Crystal; Space group; Method; Remark; Result
CoNiGe₂; Pmc2₁; PET-OMAD-S (machine-learned potential); -; "volume of the conventional unit cell 103.1 Å³; number of atoms in the cell 8"
YMnGe₂; Cmcm; MACE-MPA-0 (machine-learned potential); not the ground state; "unit cell volume 311.0 Å³; number of formula units Z 4"
TiNb2Mo3; Cmm2; GGA-PBEsol; -; "volume of the unit cell (Z = 2) 193.3 Å³; volume per atom 16.11 Å³"
NiH; Fm-3m; GGA-PBE; -; "conventional cell volume 51.51 Å³; number of atoms in the cell 8"
alpha-Si₃N₄; P31c; MACE-MPA-0 (machine-learned potential); -; "cell volume 298.0 Å³; number of atoms in the cell 28"
SrScRhS4; P21/m; r²SCAN; -; "unit cell volume (Z = 4) 632.5 Å³; volume per atom 22.59 Å³"
Pd₆ZnIn₅; C2/m; GGA-PBEsol; doubtful: it relaxed to a cell whose proportions differ from the given one's by over 8%; "unit cell volume 397.8 Å³; number of atoms in the cell 24; volume per atom 16.58 Å³"
Hf₂VPt; Fm3̄m; rMS-RPBEl; -; volume of the conventional unit cell (16 atoms) 281.6 Å³
Cd₃ZnS₃Te; P3m1; PET-OMAD-S (machine-learned potential); -; "unit cell volume 203.4 Å³; number of formula units Z 1"
CsCdAlP₂; Cccm; r2SCANh; -; "unit cell volume 580.0 Å³; number of formula units Z 4; volume per atom 29.00 Å³"
L10 CoPd; -; r²SCAN; -; "conventional cell volume 26.24 Å³; number of formula units Z 1"
FeMn₂Ni; P2/m; LDA; doubtful; "unit-cell volume 40.26 Å³; number of formula units Z 1"
RbAgTe; P6̄m2; PET-OMAD-S (machine-learned potential); -; unit cell volume (3 atoms) 101.0 Å³
Li₃Sc; Pm3̄m; r²SCAN; -; "unit-cell volume 86.80 Å³; number of atoms in the cell 4"
Y₂O₃; R3̄c; MACE-MPA-0 (machine-learned potential); -; "unit cell volume (hexagonal axes) 448.4 Å³; number of atoms in the cell 30"
NaCr3Se5; Cm; GGA-PBE; -; "conventional cell volume (Z = 2) 380.3 Å³; volume per atom 21.13 Å³"
BaY₂TiO₆; P6₃/mcm; r²SCAN; -; cell volume V (20 atoms) 360.0 Å³
D019 Ti3Sn; P63/mmc; GGA-PBE; -; cell volume V (8 atoms) 145.6 Å³
Cs2TlVBr6; Fm-3m; r2SCAN+U+rVV10; -; "unit cell volume 1429 Å³; number of atoms in the cell 40"
K3AuO; Pm-3m; MACE-MPA-0 (machine-learned potential); -; "unit cell volume (Z = 1) 146.3 Å³; volume per atom 29.27 Å³"
Sc₂SbTe; Pmmn; r2SCAN+D3(BJ)-ATM; -; cell volume (8 atoms) 204.5 Å³
MgBeS₂; I4̄2d; r²SCAN; -; "volume of the conventional unit cell 290.4 Å³; number of atoms in the cell 16; volume per atom 18.15 Å³"
Ti₆CO₂; P3̄1m; HSE; -; "unit cell volume 109.6 Å³; number of formula units Z 1; volume per atom 12.18 Å³"
RbNiO₂; Pmmn; r2SCAN+rVV10; -; "unit cell volume 118.7 Å³; number of formula units Z 2"
HfNbTiO6; Imm2; MACE-MPA-0 (machine-learned potential); -; cell volume V (Z = 2) 187.2 Å³
MgHfZnGa; Pmmm; r²SCAN; -; "volume of the unit cell 69.32 Å³; number of atoms in the cell 4"
Ca₄N₄Se; Pnma; r²SCAN; -; "unit cell volume (36 atoms) 622.4 Å³; volume per atom 17.29 Å³"
Ta₃GeN; Cmcm; r²SCAN; -; "volume of the unit cell 285.2 Å³; number of formula units Z 4; volume per atom 14.26 Å³"
Y₂In₃GaN₆; Cm; PET-MAD-S 1.6 (machine-learned potential); -; "unit cell volume 376.4 Å³; number of formula units Z 2; volume per atom 15.69 Å³"
Ta₂Si; I4/mcm; GGA-PBEsol; -; unit cell volume (12 atoms) 190.0 Å³
V₂Rh₉Al; P4/mmm; r²SCAN; -; "unit cell volume 162.4 Å³; number of atoms in the cell 12"
MgPb₃ZnTe₅; Cm; SevenNet-l3i5 (machine-learned potential); -; volume of the conventional unit cell (20 atoms) 673.2 Å³